{"formula": "CsNaOsO4", "sg": "I-4, no. 82", "xc": "B1WC", "calculated smallest valence-to-conduction band gap at the same k-point [eV]": 2.421}
{"formula": "antiperovskite Pr3InN", "xc": "r2SCAN", "remark": "4f moments left out", "net magnetization [μB/atom]": 0.0}
{"formula": "C14H12F12I2N2", "sg": "P-1", "case": "at 6 GPa", "xc": "HSE06+D3(BJ)", "calculated bandgap energy [eV]": 5.1}
{"formula": "TaRuSi", "sg": "P-6m2, no. 187", "xc": "LDA", "density of states within about 0.4 eV of the Fermi energy [states/eV per atom]": 0.552}